crystal	space group	method	result
TiCo2Sn2	Pmmn	r²SCAN	Ti 3d orbital occupancy per atom 2.9; titanium 3d band centre (filled states only, Fermi level at zero) -2.09 eV; Co 3d orbital occupancy per atom 8.0; cobalt 3d band centre (filled states only, Fermi level at zero) -1.93 eV; Sn 5s orbital occupancy per atom 1.4; tin 5s band centre (filled states only, Fermi level at zero) -8.14 eV
CsRbFe2Br8	P-1	r2SCAN+U+rVV10	Br 4p orbital occupancy per atom 5.5; band center ε_4p − E_VBM of occupied Br states -1.24 eV
CsKLiH3	P21/m	r²SCAN	Cs 5p orbital occupancy per atom 6.0; band center ε_5p − E_VBM of occupied Cs states -8.26 eV; K 3p orbital occupancy per atom 6.0; band center ε_3p − E_VBM of occupied K states -12.95 eV; H 1s orbital occupancy per atom 1.6; band center ε_1s − E_VBM of occupied H states -0.87 eV
Sc2Co2AgZn5	P4/mbm	r²SCAN	Zn 3d orbital occupancy per atom 10; zinc 3d band centre (filled states only, Fermi level at zero) -7.49 eV
K3Mn2Cl2F5	I4/mmm	r2SCAN+U	K 3p orbital occupancy per atom 6.0; band center ε_3p − E_VBM of occupied K states -12.14 eV; Mn 3d orbital occupancy per atom 5.2; band center ε_3d − E_VBM of occupied Mn states -1.77 eV; Cl 3p orbital occupancy per atom 5.7; band center ε_3p − E_VBM of occupied Cl states -2.08 eV
Hf2TiFe	Imm2	r²SCAN	Hf 5d orbital occupancy per atom 3.1; hafnium 5d band centre (filled states only, Fermi level at zero) -2.03 eV; Ti 3d orbital occupancy per atom 2.9; titanium 3d band centre (filled states only, Fermi level at zero) -1.65 eV; Fe 3d orbital occupancy per atom 6.9; iron 3d band centre (filled states only, Fermi level at zero) -1.92 eV
Cu4Au5Ge	P4/mmm	r²SCAN	Cu 3d orbital occupancy per atom 9.8; copper 3d band centre (filled states only, Fermi level at zero) -2.51 eV; Au 5d orbital occupancy per atom 9.7; gold 5d band centre (filled states only, Fermi level at zero) -4.77 eV; Ge 4s orbital occupancy per atom 1.8; germanium 4s band centre (filled states only, Fermi level at zero) -7.69 eV
Ta2GaC	R-3m	r²SCAN	Ta 5d orbital occupancy per atom 3.9; tantalum 5d band centre (filled states only, Fermi level at zero) -3.78 eV; Ga 4s orbital occupancy per atom 1.1; gallium 4s band centre (filled states only, Fermi level at zero) -7.00 eV; Ga 4p orbital occupancy per atom 2.3; gallium 4p band centre (filled states only, Fermi level at zero) -3.61 eV
BeTe	P42/mnm	r²SCAN	Te 5s orbital occupancy per atom 1.5; band center ε_5s − E_VBM of occupied Te states -11.18 eV; Te 5p orbital occupancy per atom 4.1; band center ε_5p − E_VBM of occupied Te states -2.74 eV
La2AlGe3	Pmm2	r²SCAN	Ge 4s orbital occupancy per atom 1.3; germanium 4s band centre (filled states only, Fermi level at zero) -8.99 eV; Ge 4p orbital occupancy per atom 2.8; germanium 4p band centre (filled states only, Fermi level at zero) -3.29 eV
Cs2U2ZrSe6	C2/m	r2SCAN+rVV10	Cs 5p orbital occupancy per atom 6.0; cesium 5p band centre (filled states only, Fermi level at zero) -9.97 eV; U 6d orbital occupancy per atom 2.1; U 5f orbital occupancy per atom 3.1; uranium 5f band centre (filled states only, Fermi level at zero) -0.67 eV; Zr 4d orbital occupancy per atom 2.6
SrCaAuSn	F-43m	r²SCAN	Au 5d orbital occupancy per atom 9.9; gold 5d band centre (filled states only, Fermi level at zero) -3.96 eV; Sn 5s orbital occupancy per atom 1.7; tin 5s band centre (filled states only, Fermi level at zero) -6.83 eV; Sn 5p orbital occupancy per atom 4.0; tin 5p band centre (filled states only, Fermi level at zero) -1.19 eV
ZrCuIn	Cmcm	r²SCAN	Zr 4d orbital occupancy per atom 3.3; zirconium 4d band centre (filled states only, Fermi level at zero) -2.19 eV; Cu 3d orbital occupancy per atom 9.7; copper 3d band centre (filled states only, Fermi level at zero) -3.72 eV; In 5s orbital occupancy per atom 1.1; indium 5s band centre (filled states only, Fermi level at zero) -6.60 eV
Y2Bi2O	C2/m	r2SCAN+rVV10	O 2p orbital occupancy per atom 4.9; oxygen 2p band centre (filled states only, Fermi level at zero) -5.47 eV
La6Sn2SbSe3	C2/m	r2SCAN+rVV10	Sn 5p orbital occupancy per atom 3.0; tin 5p band centre (filled states only, Fermi level at zero) -1.16 eV; Sb 5s orbital occupancy per atom 1.5; antimony 5s band centre (filled states only, Fermi level at zero) -9.04 eV; Sb 5p orbital occupancy per atom 3.7; antimony 5p band centre (filled states only, Fermi level at zero) -2.20 eV
CaTeO3	P21	r²SCAN	Te 5s orbital occupancy per atom 1.3; band center ε_5s − E_VBM of occupied Te states -7.96 eV; Te 5p orbital occupancy per atom 2.0; band center ε_5p − E_VBM of occupied Te states -3.84 eV; O 2p orbital occupancy per atom 5.1; band center ε_2p − E_VBM of occupied O states -2.08 eV
Sc4MgCo	F-43m	r²SCAN	Sc 3d orbital occupancy per atom 1.9; scandium 3d band centre (filled states only, Fermi level at zero) -1.16 eV; Co 3d orbital occupancy per atom 8.0; cobalt 3d band centre (filled states only, Fermi level at zero) -1.66 eV
MgP4	P21/c	r²SCAN	P 3p orbital occupancy per atom 3.6; band center ε_3p − E_VBM of occupied P states -3.85 eV
Sc2AlF9	P-3m1	r²SCAN	Sc 3d orbital occupancy per atom 1.0; band center ε_3d − E_VBM of occupied Sc states -2.25 eV; Al 3p orbital occupancy per atom 0.5; band center ε_3p − E_VBM of occupied Al states -3.09 eV; F 2p orbital occupancy per atom 5.6; band center ε_2p − E_VBM of occupied F states -1.54 eV
TlSe-type InGaTe2	I4/mcm	r2SCAN+rVV10	Te 5s orbital occupancy per atom 1.7; tellurium 5s band centre (filled states only, Fermi level at zero) -11.37 eV; Te 5p orbital occupancy per atom 4.2; tellurium 5p band centre (filled states only, Fermi level at zero) -2.98 eV
Hf2NbTe2	I4/mmm	r2SCAN+rVV10	Hf 5d orbital occupancy per atom 3.0; hafnium 5d band centre (filled states only, Fermi level at zero) -2.36 eV; Nb 4d orbital occupancy per atom 4.3; niobium 4d band centre (filled states only, Fermi level at zero) -1.67 eV; Te 5s orbital occupancy per atom 1.7; tellurium 5s band centre (filled states only, Fermi level at zero) -12.14 eV
ZrTi2SnC	P4/mmm	r²SCAN	Zr 4d orbital occupancy per atom 3.2; zirconium 4d band centre (filled states only, Fermi level at zero) -2.65 eV; Ti 3d orbital occupancy per atom 2.8; titanium 3d band centre (filled states only, Fermi level at zero) -2.11 eV; Sn 5s orbital occupancy per atom 1.3; tin 5s band centre (filled states only, Fermi level at zero) -8.50 eV
CuAs2O4	P42/mbc	r²SCAN	O 2p orbital occupancy per atom 5.0; band center ε_2p − E_VBM of occupied O states -3.98 eV
Sr2Pt4In3Ge	P-4m2	r²SCAN	Ge 4s orbital occupancy per atom 1.6; germanium 4s band centre (filled states only, Fermi level at zero) -8.57 eV; Ge 4p orbital occupancy per atom 2.9; germanium 4p band centre (filled states only, Fermi level at zero) -3.14 eV
Ba5InGa2	I4/mcm	r²SCAN	Ga 4s orbital occupancy per atom 1.5; gallium 4s band centre (filled states only, Fermi level at zero) -5.61 eV; Ga 4p orbital occupancy per atom 3.1; gallium 4p band centre (filled states only, Fermi level at zero) -1.14 eV
AuTl2	I4/mcm	r²SCAN	Au 5d orbital occupancy per atom 9.7; gold 5d band centre (filled states only, Fermi level at zero) -4.27 eV; Tl 6s orbital occupancy per atom 1.6; thallium 6s band centre (filled states only, Fermi level at zero) -5.72 eV; Tl 6p orbital occupancy per atom 1.6; thallium 6p band centre (filled states only, Fermi level at zero) -3.51 eV
Zr5Sn3Te	P63/mcm	r²SCAN	Te 5s orbital occupancy per atom 1.6; tellurium 5s band centre (filled states only, Fermi level at zero) -13.28 eV; Te 5p orbital occupancy per atom 4.1; tellurium 5p band centre (filled states only, Fermi level at zero) -5.02 eV
Sc10C3Bi4	I4/mmm	r²SCAN	Bi 6p orbital occupancy per atom 4.0; bismuth 6p band centre (filled states only, Fermi level at zero) -3.63 eV
ScNiAuIn	F-43m	r²SCAN	In 5s orbital occupancy per atom 1.3; indium 5s band centre (filled states only, Fermi level at zero) -6.56 eV; In 5p orbital occupancy per atom 2.7; indium 5p band centre (filled states only, Fermi level at zero) -3.37 eV
Rb3TlO3	P21/c	r²SCAN	O 2p orbital occupancy per atom 5.1; band center ε_2p − E_VBM of occupied O states -0.71 eV
ScTi2In4	I4/mmm	r²SCAN	Sc 3d orbital occupancy per atom 1.8; scandium 3d band centre (filled states only, Fermi level at zero) -1.34 eV; Ti 3d orbital occupancy per atom 2.9; titanium 3d band centre (filled states only, Fermi level at zero) -1.34 eV; In 5s orbital occupancy per atom 1.1; indium 5s band centre (filled states only, Fermi level at zero) -6.12 eV
TlHIBr	R3m	r2SCAN+rVV10	Tl 6s orbital occupancy per atom 2.0; band center ε_6s − E_VBM of occupied Tl states -3.54 eV; Tl 6p orbital occupancy per atom 0.9; H 1s orbital occupancy per atom 0.6; band center ε_1s − E_VBM of occupied H states -5.43 eV; I 5p orbital occupancy per atom 5.3